Ta₃SBr₇ in Cm, free holes by HSE06 + SOC (remark: The holes are so heavy that they may hop rather than move in bands, which the calculation assumes) => thermoelectric power (TEP) at room temperature with doping of 1e+18 per cubic centimetre 750 uV/K, thermoelectric power (TEP) at room temperature with doping of 1e+19 per cubic centimetre 552 uV/K, thermoelectric power (TEP) at room temperature with doping of 1e+20 per cubic centimetre 353 uV/K, thermoelectric power (TEP) at room temperature with doping of 1e+21 per cubic centimetre 151 uV/K
La₂ZnAl₃ in Fmmm by r²SCAN => La 5d partial density of states at the Fermi level per eV per La atom 1.14, La 4f partial density of states at the Fermi level per eV per La atom 0.068, Zn 3d partial density of states at the Fermi level per eV per Zn atom 0.014, Al 3p partial density of states at the Fermi level per eV per Al atom 0.33